{"formula": "NaFePO4", "sg": "Pnma", "xc": "HSE06", "magnitude of the largest Fe magnetic moment within atomic spheres [μB]": 3.40}
{"formula": "lanthanum gallium silicide La₃GaSi₃", "sg": "Imm2", "xc": "HSE06", "magnitude of the largest La magnetic moment within atomic spheres [μB]": 0.15}
{"formula": "lithium calcium molybdenum chloride Li₂CaMoCl₈", "sg": "P1̄", "xc": "HSE06", "magnitude of the largest Mo magnetic moment within atomic spheres [μB]": 1.39}
{"formula": "cadmium zinc nickel fluoride CdZnNi₂F₈", "sg": "Cmmm", "xc": "HSE06", "magnitude of the largest Ni magnetic moment within atomic spheres [μB]": 1.76}
{"formula": "radium iridium fluoride RaIrF₆", "sg": "R3̄m", "xc": "HSE06", "magnitude of the largest Ir magnetic moment within atomic spheres [μB]": 0.54}
{"formula": "sodium titanium fluoride NaTiF₄", "sg": "Pbcn", "xc": "HSE06", "magnitude of the largest Ti magnetic moment within atomic spheres [μB]": 0.70}
{"formula": "BaMn3Fe3O11", "sg": "Cmcm", "xc": "HSE06", "magnitude of the largest Fe magnetic moment within atomic spheres [μB]": 4.00, "magnitude of the largest Mn magnetic moment within atomic spheres [μB]": 3.29}
{"formula": "Cs2Fe(SO4)2·2H2O", "sg": "P-1", "xc": "HSE06", "magnitude of the largest Fe magnetic moment within atomic spheres [μB]": 3.50}
{"formula": "magnesium nickel manganese fluoride MgNiMnF₆", "sg": "P3̄1c", "xc": "HSE06", "magnitude of the largest Mn magnetic moment within atomic spheres [μB]": 4.32, "magnitude of the largest Ni magnetic moment within atomic spheres [μB]": 1.75}
{"formula": "C₂₀H₂₈Cu₃N₄O₁₆", "sg": "P1̄", "xc": "HSE06", "magnitude of the largest Cu magnetic moment within atomic spheres [μB]": 0.77}
{"formula": "copper iridium oxide Cu₂IrO₅", "sg": "C2/c", "xc": "HSE06", "magnitude of the largest Cu magnetic moment within atomic spheres [μB]": 0.93, "magnitude of the largest O magnetic moment within atomic spheres [μB]": 0.25, "magnitude of the largest Ir magnetic moment within atomic spheres [μB]": 0.17}
{"formula": "NiTeSe₂", "sg": "R3̄m", "xc": "HSE06", "magnitude of the largest Ni magnetic moment within atomic spheres [μB]": 1.16}
{"formula": "Cu₉O₂(PO₄)₄(OH)₂", "sg": "P1̄", "xc": "HSE06", "magnitude of the largest Cu magnetic moment within atomic spheres [μB]": 0.77, "magnitude of the largest O magnetic moment within atomic spheres [μB]": 0.14}
{"formula": "barium uranium oxide Ba₃U₄O₁₂", "sg": "C2/m", "xc": "HSE06", "magnitude of the largest U magnetic moment within atomic spheres [μB]": 1.64}
{"formula": "paramontroseite vanadium dioxide", "xc": "HSE06", "magnitude of the largest V magnetic moment within atomic spheres [μB]": 0.83}
{"formula": "copper zinc molybdenum oxide CuZnMo₂O₈", "sg": "P1", "xc": "HSE06", "magnitude of the largest Cu magnetic moment within atomic spheres [μB]": 0.79}
{"formula": "strontium aluminum osmium oxide SrAlOsO₆", "sg": "P312", "xc": "HSE06", "magnitude of the largest Os magnetic moment within atomic spheres [μB]": 0.43}
{"formula": "Cu₂NiPSe₄", "sg": "P1", "xc": "HSE06", "magnitude of the largest Ni magnetic moment within atomic spheres [μB]": 0.91}
{"formula": "potassium sodium molybdenum oxide K₂NaMoO₄", "sg": "I4̄", "xc": "HSE06", "magnitude of the largest Mo magnetic moment within atomic spheres [μB]": 0.39}
{"formula": "MgTiO(BO₃)", "sg": "Pmc2₁", "xc": "HSE06", "magnitude of the largest Ti magnetic moment within atomic spheres [μB]": 0.69}
{"formula": "chromium vanadium tungsten oxide CrVWO₆", "sg": "P3̄1c", "xc": "HSE06", "magnitude of the largest Cr magnetic moment within atomic spheres [μB]": 2.44, "magnitude of the largest V magnetic moment within atomic spheres [μB]": 1.59}
{"formula": "Sc2Ti4O9", "sg": "Cc", "xc": "HSE06", "magnitude of the largest Ti magnetic moment within atomic spheres [μB]": 0.66}
{"formula": "CaN", "sg": "C2/m", "xc": "HSE06", "magnitude of the largest N magnetic moment within atomic spheres [μB]": 0.27}
{"formula": "Rb2NaMnO4", "sg": "P21/m", "xc": "HSE06", "magnitude of the largest Mn magnetic moment within atomic spheres [μB]": 1.56}
{"formula": "calcium hafnium fluoride CaHf₂F₁₁", "sg": "Ibam", "xc": "HSE06", "magnitude of the largest F magnetic moment within atomic spheres [μB]": 0.15}
{"formula": "K2FeCl5·H2O", "sg": "Pnma", "xc": "HSE06", "magnitude of the largest Fe magnetic moment within atomic spheres [μB]": 3.99, "magnitude of the largest Cl magnetic moment within atomic spheres [μB]": 0.11, "expt.": "ordered moment 3.9 μB (for Fe, neutron powder diffraction)"}
{"formula": "Ti8O13", "sg": "R-3", "xc": "HSE06", "magnitude of the largest Ti magnetic moment within atomic spheres [μB]": 0.63}
{"formula": "V₄O₇F₅", "sg": "P1", "xc": "HSE06", "magnitude of the largest V magnetic moment within atomic spheres [μB]": 0.68, "magnitude of the largest O magnetic moment within atomic spheres [μB]": 0.11}
{"formula": "sodium silver nickel fluoride NaAg₂NiF₆", "sg": "P2₁/c", "xc": "HSE06", "magnitude of the largest Ni magnetic moment within atomic spheres [μB]": 1.77, "magnitude of the largest Ag magnetic moment within atomic spheres [μB]": 0.33, "magnitude of the largest F magnetic moment within atomic spheres [μB]": 0.14}
{"formula": "potassium protactinium iridium oxide K₂PaIrO₆", "sg": "Fm3̄m", "xc": "HSE06", "magnitude of the largest Ir magnetic moment within atomic spheres [μB]": 0.90}
{"formula": "BaMn(PO₄)₂", "sg": "C2/m", "xc": "HSE06", "magnitude of the largest Mn magnetic moment within atomic spheres [μB]": 2.56}
{"formula": "magnesium gallium vanadium oxide MgGaVO₄", "sg": "P4₁", "xc": "HSE06", "magnitude of the largest V magnetic moment within atomic spheres [μB]": 1.54}